Calculated properties

Tl2Cu5Cm3S8 (Cm) by r2SCAN -> net magnetic moment 0.00 μB per formula unit
CmBr3·6H2O (P2/c) by r2SCAN+rVV10 -> net magnetic moment 7 μB per formula unit, volume magnetization μ_0M 0.30 T
YbMn4Cm3O12 (Pm) by r2SCAN+U -> net magnetic moment 6 μB per formula unit, volume magnetization μ_0M 0.30 T, spin polarization ratio at the Fermi level -100 %